{"formula": "Gd₃Ru", "sg": "Pnma", "xc": "r2SCAN", "volume of the conventional unit cell [Å³]": 437.9, "number of formula units Z": 4}
{"formula": "ordered Zn₀.₁₂₅Hg₀.₈₇₅Se₀.₅Te₀.₅", "sg": "P3m1", "xc": "r2SCAN", "volume of the conventional unit cell (16 atoms) [Å³]": 506.7, "volume per atom [Å³]": 31.67}
{"formula": "BrClO₂Pb₂Zn", "sg": "Cm", "xc": "r²SCAN+rVV10", "volume of the conventional unit cell (14 atoms) [Å³]": 287.6}
{"formula": "N₂NaTa", "sg": "I4̄2d", "xc": "SCAN", "volume of the conventional unit cell [Å³]": 246.6, "number of formula units Z": 4}
{"formula": "CNbSiV", "sg": "R3m", "xc": "PBEsol", "volume of the conventional unit cell (hexagonal axes, Z = 3) [Å³]": 151.9}
{"formula": "Al₂SSe₂", "sg": "Imm2", "xc": "PBEsol", "volume of the conventional unit cell [Å³]": 236.3, "number of formula units Z": 2}
{"formula": "alpha-SnO", "sg": "P4/nmm", "xc": "r²SCAN+U", "volume of the conventional unit cell [Å³]": 71.60, "number of formula units Z": 2, "volume per atom [Å³]": 17.90}
{"formula": "VW6O12", "sg": "R3", "xc": "r2SCAN", "volume of the conventional unit cell (hexagonal axes, Z = 3) [Å³]": 731.9}
{"formula": "Ti₃Zn", "sg": "Pm3̄m", "xc": "LDA", "volume of the conventional unit cell (4 atoms) [Å³]": 60.12}
{"formula": "F₈PdPt", "sg": "Imm2", "xc": "SCAN+rVV10", "volume of the conventional unit cell (Z = 2) [Å³]": 245.0, "volume per atom [Å³]": 12.25}
{"formula": "N₄RuTiV₂", "sg": "P3̄m1", "xc": "PBEsol", "volume of the conventional unit cell (Z = 1) [Å³]": 71.28, "volume per atom [Å³]": 8.909}
{"formula": "Al₂Cu₃Mo", "sg": "C2", "xc": "EAM (force field)", "remark": "doubtful: it relaxed to a cell whose proportions differ from the given one's by over 8%", "volume of the conventional unit cell (12 atoms) [Å³]": 175.3}
{"formula": "C24H16N2", "sg": "P21/c", "xc": "rVV10", "remark": "doubtful: the cell isn't fully relaxed", "volume of the conventional unit cell (Z = 2) [Å³]": 771.5}
{"formula": "In₃LiSc₅", "sg": "P6₃/mcm", "xc": "r2SCAN", "volume of the conventional unit cell (18 atoms) [Å³]": 406.8}
{"formula": "Mg₃Zn₂", "sg": "Immm", "xc": "PET-OMat-S (machine-learned potential)", "volume of the conventional unit cell [Å³]": 196.1, "number of formula units Z": 2, "volume per atom [Å³]": 19.61}
{"formula": "Mg₂N₅Nb₃", "sg": "C2/m", "xc": "r2SCAN", "volume of the conventional unit cell (20 atoms) [Å³]": 206.4}
{"formula": "Se₂TbTl", "sg": "R3̄m", "xc": "PBEsol", "volume of the conventional unit cell (hexagonal axes, 12 atoms) [Å³]": 335.5, "volume per atom [Å³]": 27.96}
{"formula": "Zr2CN", "sg": "R-3m", "xc": "r2SCAN", "volume of the conventional unit cell (hexagonal axes) [Å³]": 151.0, "number of formula units Z": 3, "volume per atom [Å³]": 12.58}
{"formula": "Al₂FeMo₃", "sg": "P3m1", "xc": "MACE-MPA-0 (machine-learned potential)", "remark": "not the ground state", "volume of the conventional unit cell (Z = 1) [Å³]": 86.63, "volume per atom [Å³]": 14.44}
{"formula": "AuIn₂Sn", "sg": "I4̄m2", "xc": "PET-OMat-S (machine-learned potential)", "volume of the conventional unit cell (8 atoms) [Å³]": 194.9}
{"formula": "AgBBe₃Cu₅", "sg": "P4mm", "xc": "r2SCAN", "volume of the conventional unit cell [Å³]": 103.5, "number of atoms in the cell": 10}
{"formula": "zinc-blende ClCu", "sg": "F4̄3m", "xc": "PBE+D4", "volume of the conventional unit cell (8 atoms) [Å³]": 155.1}
{"formula": "Mo₃Pt₂Rh₂", "sg": "P1̄", "xc": "r2SCAN", "volume of the conventional unit cell [Å³]": 104.0, "number of atoms in the cell": 7}
{"formula": "Ag4CuAu3As4", "sg": "I-42m", "xc": "r2SCAN", "volume of the conventional unit cell (Z = 2) [Å³]": 445.7}